First-principles data

LaGeBO5 stillwellite (P31), holes | r2SCAN + SOC | thermopower at 300 K for a doping level of 1e+18 cm⁻³: 722 μV K⁻¹ | thermopower at 300 K for a doping level of 1e+19 cm⁻³: 523 μV K⁻¹ | thermopower at 300 K for a doping level of 1e+20 cm⁻³: 323 μV K⁻¹ | thermopower at 300 K for a doping level of 1e+21 cm⁻³: 112 μV K⁻¹
Ni2S3 (Pmn21) | r2SCAN+rVV10 | mean atomic volume: 14.9 Å^3/atom
Mg6RhIr2 (P-3m1) | DFT-r2SCAN | (V_xx − V_yy)/V_zz at the Rh site: 0.00
Sb38S62 glass (at.%) | r2SCAN+rVV10 | mass density: 3.982 g/cm³ | average nearest-neighbor bond length: 2.494 Å | energy of formation ΔE_f: -0.182 eV/atom
MgHfZrZn (P4mm) | PET-OMat-S (machine-learned potential) | Voigt–Reuss–Hill shear modulus: 39.76 GPa | Young's modulus (Voigt–Reuss–Hill average): 100.4 GPa | elastic stiffness c11: 120.2 GPa | elastic stiffness c12: 26.64 GPa | elastic stiffness c13: 59.77 GPa | elastic stiffness c33: 106.6 GPa
Tm4O4(BO3)Cl (P21/c), interstitial O | r2SCAN with HSE06 band edges | no-phonon line energy for electron trapping by the defect in charge state -1: 3.84 eV | relaxation energy E_rel (electron capture, initial charge -1): 1.58 eV | average phonon energy for electron capture in charge state -1: 64 meV | Huang–Rhys factor (lower bound) for electron capture in the -1 charge state: 24.7 | classical CC-diagram barrier to nonradiative electron trapping by a defect of charge -1: 0.80 eV | vertical emission energy for radiative electron capture by the -1 state: 2.25 eV
Ca2PdAuN (P4/mmm) | DFT-r2SCAN | size of the spin moment per palladium atom with spin-orbit interaction included: 0.19 Bohr magnetons | size of the spin moment per nitrogen atom with spin-orbit interaction included: 0.20 Bohr magnetons
Sr2PtSbN (P4/mmm) | r2SCAN+rVV10 | electronic density of states N(E_F) with SO coupling: 0.26 per eV per atom
Ag4Zn2F9 (C2/c) | DFT-r2SCAN | magnetisation μ_0M: 0.055 T | spin polarization of the density of states at the Fermi level: -100 %
Ag2Ga2Se3S (C2), (001) surface, outermost layer Se, subsurface Ga, from the bulk band edges | DFT-HSE06 | surface ionisation energy: 6.21 eV
Cu2SiS3 (Cmc21), [100] axis strained uniaxially by +1% | DFT-r2SCAN | maximum distance from Si to its first-shell neighbors: 2.249 Å | average transverse strain: -0.276 %
Nb2MoAu2 (I4/mmm) | MACE-MPA-0 (machine-learned potential) | compression modulus: 158 GPa
FePd4Au3 (P4/mmm) | DFT-r2SCAN | Fe 3d projected DOS at the Fermi level (states/eV per Fe atom): 0.67 | Pd 4d projected DOS at the Fermi level (states/eV per Pd atom): 0.43 | Au 5d projected DOS at the Fermi level (states/eV per Au atom): 0.15
BaIn2As2 (R-3m) | r2SCAN+rVV10 | rigidity modulus: 30.0 GPa | elastic modulus: 74.8 GPa | ν: 0.25 | ρ: 5.75 g/cm³ | modulus of hydrostatic compression: 49.7 GPa | A_U: 0.98
(NH4)2C6O8N6 (C2/m) | r2SCAN+rVV10 | electron m* (∥ b): 0.90 mₑ | electron m* at 22° relative to [101]: 2.2 mₑ | electron effective mass m_e* at 22° from c: 8.7 mₑ
AgTl2AsS2 (I-4m2), at 1 GPa | MACE-MPA-0 (machine-learned potential) | minimum optical phonon frequency ω_min at the Γ point (imaginary modes negative): 19.36 cm-1
BaB2S4 (R-3) | r2SCAN+rVV10 shifted to the HSE06 gap | direct absorption onset at α = 1 μm⁻¹: 3.97 eV | calculated onset energy in excess of the band gap E_g: 0.08 eV | direct absorption onset at α = 10 μm⁻¹: 4.10 eV | direct contribution to the absorption coefficient at 589 nm: 0.00 per μm | photovoltaic efficiency limit of a 0.5 μm film from direct optical transitions: 0.0 %
diamond cubic Si (Fd-3m), As on Si's site next to C on Si's site | DFT-HSE06 | spin magnetic moment in the +1 charge state: 0 Bohr magnetons | spin magnetic moment in the 0 charge state: 1 Bohr magnetons | spin magnetic moment in the -1 charge state: 0 Bohr magnetons
BaRuO4Cl (P-1) | r2SCAN shifted to the HSE06 gap | calculated onset energy in excess of the band gap E_g: 0.03 eV | direct absorption onset at α = 10 μm⁻¹: 1.81 eV | direct contribution to the absorption coefficient at 589 nm: 0.57 per μm | photovoltaic efficiency limit of a 0.5 μm film from direct optical transitions: 16.3 %
C7H5Br2NO2 (P-1), at 2 GPa | TASK | calculated minimum direct band gap: 3.203 eV
K2Ge(IO3)6 (R-3), Cl on O's site, site 18f at 0.05 0.57 0.36 | r2SCAN with HSE06 band edges (remark: further charges may be stable) | transition level ε(1+/1-) measured from the VBM: 2.88 eV | transition level ε(1+/1-) measured down from the CBM: 1.65 eV
Bi2Ge3O9 (P63/m), H at an interstitial site (H(i)), under the most favorable growth conditions for the defect | r2SCAN with HSE06 band edges | formation energy at the VBM for charge state +1: -1.67 eV | formation energy at the VBM for charge state -1: 4.92 eV
LiAcMgSe3 (P21/m) | DFT-r2SCAN | lithium electric field gradient (V_zz): 0.021 ×10²¹ V/m² | (V_xx − V_yy)/V_zz at the Li site: 0.35 | Li quadrupolar coupling magnitude: 0.020 MHz | frequency of the uppermost Li NQR line: 0.010 MHz | magnesium electric field gradient (V_zz): -0.61 ×10²¹ V/m² | (V_xx − V_yy)/V_zz at the Mg site: 0.51
Ba7Sn(BO3)6 (R-3) | DFT-r2SCAN | Bader partial charge averaged over Ba sites: 1.63 e | Bader partial charge averaged over Sn sites: 2.61 e | Bader partial charge averaged over B sites: 2.39 e | Bader partial charge averaged over O sites: -1.58 e